crystal; symmetry; method; E_m (Cu_i, lowest-barrier path, HSE06) [eV]
RbPaO3; Pm-3m; a search for hops corrected in HSE06 (with a learned potential, which alone relaxed some or all structures); 1.495